Task: estimate the r2SCAN result for orthorhombic BaSm₂O₄ (Pnma, No. 62) (600 K).
Answer: lattice component of thermal conductivity (κl) 2.1 W/m-K, κL (isotopically pure) 2.1 W/m-K, polycrystalline lattice thermal conductivity (100 nm grain size) 1.8 W/m-K, lattice heat diffusivity 0.88 mm²/s, CV per unit volume 2.41 MJ/(m³ K) and heat-capacity-weighted relative anharmonic linewidth (% of phonon frequency) 6.6

Q: What does r2SCAN+rVV10 give for Ba2Pt4SnBi3 (P-4m2)?
A: The width of the hyperbolic region is 0.00 eV and the absorptive part ε2 of the interband dielectric function averaged from 800 to 2500 nm is 27.

Task: estimate the r2SCAN result for tetragonal ZnAu₂O₄ (I4₁/amd, No. 141).
Answer: ab-plane hole mass 1.9 m_e and c-axis hole effective mass 2.2 m_e

Q: What does r2SCAN+D3(BJ) give for tetragonal barium peroxide?
A: The calculated bandgap is 2.69 eV.

Task: estimate the r2SCAN+rVV10 result for Y5Si2Te2 (Cmce).
Answer: B0 64 GPa

Q: What does r2SCAN give for trigonal NbMoGaC (P3̄m1, No. 164)?
A: The interband contribution to ε2 at 3 eV is 20 and the interband contribution to ε2 at 5 eV is 11.

Task: estimate the r2SCAN result for tetragonal WCrRh₆ (P4/mmm, No. 123).
Answer: interband contribution to ε2 at 0.5 eV 100, interband contribution to ε2 at 0.75 eV 62, interband contribution to ε2 at 1 eV 53, interband contribution to ε2 at 1.25 eV 48, interband contribution to ε2 at 1.5 eV 50 and interband contribution to ε2 at 2 eV 46

Task: estimate the r2SCAN with HSE06 band edges result for interstitial H in monoclinic BaTe₄O₉ (C2/c, No. 15) (growth conditions giving the lowest defect formation energy).
Answer: E_form at the VBM (q = +1) -1.32 eV, E_form at the VBM (q = 0) 1.87 eV and E_form at the VBM (q = -1) 3.87 eV

Q: What does r2SCAN give for CaCuAl6 (P4/mmm)?
A: The C11 is 141 GPa, the C12 is 20.5 GPa, the C13 is 57.0 GPa, the C33 is 139 GPa, the C44 is 60.5 GPa and the C66 is 44.4 GPa.

Task: estimate the r2SCAN+rVV10 result for orthorhombic PbSe₃ (Pnma, No. 62).
Answer: asymmetry parameter η of the Pb EFG tensor 0.93

Task: estimate the r2SCAN with HSE06 band edges result for a C-for-Sb substitution in tetragonal SrMgSbF (P4/nmm, No. 129).
Answer: (−1/0) charge transition level above the VBM 0.96 eV and (−1/0) charge transition level below the CBM 0.72 eV

Task: estimate the r2SCAN+U result for rhombohedral Ba₂FeWO₆ (R3̄m, No. 166).
Answer: separation of the two highest valence bands in the VBM spin channel 0.00 eV

Task: estimate the r2SCAN+rVV10 result for TlGdS2 (R-3m).
Answer: average Tl vibrational frequency ωav 44 1/cm, average Gd vibrational frequency ωav 108 1/cm and average S vibrational frequency ωav 208 1/cm

Q: What does r2SCAN+D3(BJ)-ATM give for monoclinic CsKAg₂ZrS₄ (P2, No. 3) (-1.2% (010) biaxial strain)?
A: The calculated direct band gap is 2.834 eV.

Q: What does r2SCAN give for monoclinic Y₂Ni₂Al₃ (C2/m, No. 12)?
A: The mean atoms-in-molecules (AIM) basin volume for Y is 16.4 Å3, the mean atoms-in-molecules (AIM) basin volume for Ni is 25.2 Å3 and the mean atoms-in-molecules (AIM) basin volume for Al is 14.1 Å3.

Q: What does r2SCAN give for tetragonal Sr₂CuFeO₃S (P4/nmm, No. 129)?
A: The calculated bandgap is 0.99 eV.

Task: estimate the r2SCAN+U and HSE06 result for rhombohedral Ti₃V₂W(PO₄)₆ (R3, No. 146).
Answer: C15 -2.0 GPa

Q: What does r2SCAN give for orthorhombic Ba₄PdTaO₈ (Cmmm, No. 65)?
A: The highest spin moment in any atom-centred sphere is 0.58 Bohr magnetons.

Q: What does r2SCAN give for the (010) face of triclinic Ag₂Pd(SO₄)₂ (P1̄, No. 2) (top layer O, then AgSO, from the bulk band edges)?
A: The surface IP is 7.26 eV.

Task: estimate the r2SCAN+rVV10 result for Cd2SnSiAs4 (I-42m).
Answer: calculated band gap including spin-orbit coupling 0.00 eV

Q: What does r2SCAN give for cubic Rb₂HgF₆ (Fm3̄m, No. 225)?
A: The Rb 4p orbital occupancy per atom is 6.0, the centre of gravity of the occupied Rb 4p states with respect to the top of the valence band is -7.41 eV, the Hg 5d orbital occupancy per atom is 9.3, the centre of gravity of the occupied Hg 5d states with respect to the top of the valence band is -5.75 eV, the F 2p orbital occupancy per atom is 5.6 and the centre of gravity of the occupied F 2p states with respect to the top of the valence band is -1.87 eV.

Task: estimate the r2SCAN+U+rVV10 shifted to the HSE06 gap result for tetragonal Rb₂MoOCl₅ (I4mm, No. 107).
Answer: photon energy at which the direct absorption coefficient reaches 1 μm⁻¹ 3.10 eV, calculated absorption onset energy minus bandgap 0.13 eV, photon energy at which the direct absorption coefficient reaches 10 μm⁻¹ 3.37 eV, linear absorption coefficient (direct transitions, 589 nm) 0.00 per μm and ideal solar cell efficiency η (thickness L = 0.5 μm, direct absorption) 3.5 %

Task: estimate the PET-OMat-S (machine-learned potential) result for BaMgPtGe2 (I-4m2).
Answer: minimum optical phonon frequency ω_min at the Γ point (imaginary modes negative) 61.39 1/cm

Task: estimate the PBEsol+DMFT at 600 K with a fixed double counting, paramagnetic result for trigonal MnFe₄Ga (P3m1, No. 156) (double counting: fixed, bands: pbesol, kelvin: 600).
Answer: calculated paramagnetic-phase band gap from dynamical mean-field theory 0.0 eV, largest persistent on-site moment along one axis in the paramagnetic DMFT solution 2.94 Bohr magnetons and largest instantaneous local magnetic moment along one axis from DMFT 3.25 Bohr magnetons